r²SCAN predicts that Nb2ReRu3Ge2 (Pn-3m) has a net moment per formula unit of 0.66 μB.